We ran r2SCAN+rVV10 on AgBa2NRu (P4/mmm) and found that its bulk modulus B_0 is 65 GPa.

When Ca2MgAu4Ga3 (P-4m2) is calculated with r2SCAN, the rigidity modulus is 18.7 GPa, the tensile modulus is 52.0 GPa, the Poisson's ratio σ is 0.39, the mass per unit volume is 8.83 g/cc, the bulk modulus −V(∂P/∂V) is 75.8 GPa and the universal elastic anisotropy index is 0.35.

When CuAg8 (C2/m) is calculated with r2SCAN, the optical dielectric constant (real part, 633 nm) is -16 and the ε_2 at 633 nm is 1.3.

We ran r2SCAN on CePtSi (I41md) and found that its density of states within about 0.4 eV of the Fermi energy is 2.447 states/eV per atom.

We ran r2SCAN with the coupling to phonons on C4MoTi2V (P63/mmc) and found that its r2SCAN Sommerfeld coefficient is 7.77 mJ/(mol K²).

We ran r2SCAN+rVV10 on hexagonal Zr(0001) deposited on monoclinic GeS2(001) and found that its shortest distance across the interface is 2.47 Å and its interfacial dipole is -0.432 eV.

When S2SeTe3Zn6 (P1) is calculated with PBEsol, the conduction-band effective mass is 0.11 mₑ.

We ran HSE06 on the Y–vacancy complex (Y(Hf)–V(O)) in ferroelectric orthorhombic hafnium oxide and found that its net spin magnetic moment m_s at defect charge +2 is 1 Bohr magnetons, its net spin magnetic moment m_s at defect charge +1 is 0 Bohr magnetons, its net spin magnetic moment m_s at defect charge 0 is 1 Bohr magnetons, its net spin magnetic moment m_s at defect charge -1 is 0 Bohr magnetons and its net spin magnetic moment m_s at defect charge -3 is 0 Bohr magnetons.

When conduction electrons in cubic barium calcium tungstate is calculated with r2SCAN + spin-orbit coupling, the thermoelectric power at 600 K and a carrier density of 1e+18 cm⁻³ is -697 μV/K, the thermoelectric power at 600 K and a carrier density of 1e+19 cm⁻³ is -499 μV/K, the thermoelectric power at 600 K and a carrier density of 1e+20 cm⁻³ is -304 μV/K and the thermoelectric power at 600 K and a carrier density of 1e+21 cm⁻³ is -131 μV/K.

When Ac6AsP5 (C2/m) is calculated with r2SCAN+rVV10, the mean Bader basin volume V_Bader of Ac is 26.4 Å^3, the mean Bader basin volume V_Bader of As is 38.0 Å^3 and the mean Bader basin volume V_Bader of P is 36.2 Å^3.

When the (20-1) surface of NaCaBiMoO6 (P21) is calculated with r2SCAN, the surface ionisation energy is 5.39 eV.

We ran r2SCAN+rVV10 on In2S3Sn2 (C2/c) and found that its average volume per atom is 25.0 Å³/atom.

When NbRu3O8 (C2/m) (+2% biaxial strain in the (001) plane) is calculated with r2SCAN, the lattice parameter a is 9.395 Å, the b is 6.243 Å, the unit cell dimension c is 4.478 Å, the mass per unit volume is 6.628 g/cc, the nearest-neighbor distance averaged over all atoms is 1.972 Å and the shortest Nb–neighbor distance in the first coordination shell is 1.988 Å.

We ran r2SCAN on Pt4Sc5Zr (P4/mmm) and found that its calculated E_gap with SO coupling is 0.00 eV.

When the InScZn (310) surface (F-43m) is calculated with r2SCAN, the γ_surf is 1.35 J/m^2.

We ran r2SCAN on BiO7Ti8 (Cmmm) and found that its magnetic moment per atom is 0.06 μ_B/atom.